Compound & Symmetry & Theory & Remark & Formation energy per atom [eV per atom] \\
\hline
Hf2GaC & No. 194 & hybrid DFT (HSE06) & doubtful: it includes the strain energy of another functional's geometry & -0.86 \\